Within r²SCAN+U, NaNpGeO5 (C2/c) is found to have a zz component of the Na electric-field-gradient tensor in its principal axis system of 1.35 ×10²¹ V/m², a quadrupole asymmetry parameter for sodium of 0.24, an abs(C_Q) for Na of 3.41 MHz, a highest nuclear quadrupole resonance frequency of sodium of 1.72 MHz, a zz component of the Ge electric-field-gradient tensor in its principal axis system of 3.20 ×10²¹ V/m² and a quadrupole asymmetry parameter for germanium of 0.23.
ULiNaF6 (P4_2nm, no. 102) was studied in r²SCAN+U, where its zz component of the Na electric-field-gradient tensor in its principal axis system equals 0.59 ×10²¹ V/m², its quadrupole asymmetry parameter for sodium equals 0.59, its abs(C_Q) for Na equals 1.48 MHz, its highest nuclear quadrupole resonance frequency of sodium equals 0.782 MHz, its zz component of the Li electric-field-gradient tensor in its principal axis system equals -0.03 ×10²¹ V/m² and its quadrupole asymmetry parameter for lithium equals 0.91.
Ni7HfP2 (I4/mmm, no. 139) was studied in r²SCAN, where its zz component of the Hf electric-field-gradient tensor in its principal axis system equals 0.94 ×10²¹ V/m², its quadrupole asymmetry parameter for hafnium equals 0.00, its abs(C_Q) for Hf equals 76.7 MHz, its highest nuclear quadrupole resonance frequency of hafnium equals 16.4 MHz, its zz component of the P electric-field-gradient tensor in its principal axis system equals 2.14 ×10²¹ V/m² and its quadrupole asymmetry parameter for phosphorus equals 0.00.
Within r²SCAN, AlPd12V3 (P4/mmm, no. 123) is found to have a zz component of the Al electric-field-gradient tensor in its principal axis system of 0.04 ×10²¹ V/m².
Within r²SCAN, Cu2MgSr (Pmmn, no. 59) is found to have a zz component of the Sr electric-field-gradient tensor in its principal axis system of -4.23 ×10²¹ V/m², a quadrupole asymmetry parameter for strontium of 0.53, an abs(C_Q) for Sr of 31.2 MHz, a highest nuclear quadrupole resonance frequency of strontium of 5.08 MHz, a zz component of the Mg electric-field-gradient tensor in its principal axis system of 2.09 ×10²¹ V/m² and a quadrupole asymmetry parameter for magnesium of 0.30.
Within r²SCAN, Ir2RhTi3 (Cmmm, no. 65) is found to have a zz component of the Rh electric-field-gradient tensor in its principal axis system of 5.21 ×10²¹ V/m² and a quadrupole asymmetry parameter for rhodium of 0.01.
Fe2Na3S4 (Pnma, no. 62) was studied in r²SCAN, where its zz component of the Fe electric-field-gradient tensor in its principal axis system equals 8.77 ×10²¹ V/m² and its quadrupole asymmetry parameter for iron equals 0.26.
AuPtTi (P4/nmm, no. 129) was studied in r²SCAN, where its zz component of the Ti electric-field-gradient tensor in its principal axis system equals -0.31 ×10²¹ V/m², its quadrupole asymmetry parameter for titanium equals 0.00, its abs(C_Q) for Ti equals 1.84 MHz and its highest nuclear quadrupole resonance frequency of titanium equals 0.393 MHz.